VFe14Co (space group Cmmm, no. 65) was studied in DFT (r2SCAN), where its saturation magnetic polarisation Js equals 2.20 T and its electron spin polarisation at εF equals -45 %.